First-principles data

tetragonal Zn<sub>2</sub>PI (#122) | r²SCAN | net moment: 0.00 μB/formula unit